Compound & Symmetry & Method & Result \\
\hline
HfTi2N4 & Cmcm & r²SCAN & unit cell volume (Z = 4) 287.6 Å³ \\
SnSi$_2$CGe$_2$ & I$\bar{4}$m2 & GGA-PBEsol & cell volume V (12 atoms) 226.2 Å³ \\
Fr$_5$CuO$_2$Te & P4/mmm & optPBE-vdW & conventional cell volume (Z = 1) 369.5 Å³; volume per atom 41.05 Å³ \\
HfW$_2$TiO$_8$ & Cmmm & PET-MAD-S 1.6 (machine-learned potential) & volume of the conventional unit cell 271.9 Å³; number of formula units Z 2 \\
ordered Si$_{0.5}$Ge$_{0.5}$ & P$\bar{6}$m2 & r²SCAN & cell volume (4 atoms) 85.23 Å³ \\
ordered Ge$_{0.25}$Si$_{0.75}$ & Fmm2 & GGA-PBEsol & conventional cell volume 351.2 Å³; number of atoms in the cell 16 \\
Ni$_7$CoNSe$_{15}$ & Cm & r²SCAN & conventional cell volume (Z = 2) 854.4 Å³ \\
Cu$_3$V$_2$O$_8$ & P$\bar{1}$ & HSE06 & volume of the unit cell (13 atoms) 165.7 Å³; volume per atom 12.74 Å³ \\
Cs$_2$GaCl$_5$ & I4mm & BLYP & conventional cell volume (16 atoms) 641.6 Å³; volume per atom 40.10 Å³ \\
HfS$_3$ & P2$_1$/m & r2SCAN+D3(BJ) & cell volume (8 atoms) 163.1 Å³ \\
K$_2$Mn$_3$CuP$_3$ & P4/nmm & r²SCAN & unit cell volume (18 atoms) 358.4 Å³ \\
Ni$_2$GeNb & Pmmn & GGA-PBE & unit cell volume (Z = 2) 108.9 Å³; volume per atom 13.61 Å³ \\
CoPt$_3$CuNi$_3$ & C2 & EAM (force field) & unit cell volume (Z = 4) 388.7 Å³; volume per atom 12.15 Å³ \\
TiMn$_2$Rh$_4$Sb$_3$ & Imm2 & r2SCAN+rVV10 & unit cell volume (Z = 2) 349.0 Å³ \\
Li$_2$Nb$_2$Se$_3$O & P3m1 & MS-PBEl & unit cell volume (Z = 1) 127.8 Å³ \\
K$_2$HgGeSe$_4$ & I$\bar{4}$2m & PET-OMAD-S (machine-learned potential) & cell volume V (16 atoms) 429.9 Å³ \\
TiAuIn$_2$ & P4/mmm & LAK & unit cell volume 80.84 Å³; number of atoms in the cell 4 \\
PtBiS & P213 & BEEF-vdW & unit cell volume (Z = 4) 268.7 Å³ \\
rhombohedral SrCdO2 & R-3m & r2SCAN+rVV10 & volume of the conventional unit cell (hexagonal axes, 12 atoms) 176.0 Å³ \\
LaZnPO & P4/nmm & HSE06 & cell volume (8 atoms) 145.6 Å³ \\
Zr2PtNiSn2 & R3m & GGA-PBE & unit cell volume (hexagonal axes, 18 atoms) 372.4 Å³; volume per atom 20.69 Å³ \\
PtAuIn & Imma & HSE06 & unit-cell volume 252.9 Å³; number of atoms in the cell 12 \\
GaIn3SbP2As & Cm & r²SCAN & cell volume V 869.2 Å³; number of formula units Z 4 \\
La(CN$_2$)F & P6$_3$/mmc & r²SCAN & conventional cell volume (Z = 2) 155.0 Å³ \\